Crystal, Symmetry, Case, Method, Phonon frequency below which 50% of the heat is carried [1/cm], Phonon frequency below which 90% of the heat is carried [1/cm]
YScIrO6, P-31c, at 300 K, r²SCAN, 62, 141